At the DFT-HSE06 level, Nb₅C₂N₃ (space group P6̄m2) shows a density of states within about 0.2 eV of the Fermi energy of 0.320 states/eV per atom.

According to DFT-r2SCAN, PdAu₆In (space group I4/mmm) has a density of states within about 0.2 eV of the Fermi energy of 0.283 states/eV per atom.